First-principles data

When TiVPd2Si4 (P4/mmm) is calculated with PET-OMat-S (machine-learned potential), the lowest optical-branch frequency at the BZ center (negative for an imaginary mode) is 46.24 cm⁻¹.
When a random mixed crystal of (Ni0.75Mg0.25)2GeO4 (Fd-3m, #227) is calculated with r2SCAN+U, the formation enthalpy is -1.9 eV per atom.
We ran r2SCAN with HSE06 band edges on a sulfur monovacancy (V_S) in Ag2CuAsS4 (I-4, #82) (in the growth that favours it most) (remark: further charges may be stable) and found that its formation energy for EF in the middle of the band gap is 0.74 eV.
We ran r2SCAN+rVV10 on Ca11Sb10 (I4/mmm, #139) and found that its formation enthalpy is -1.1 eV per atom.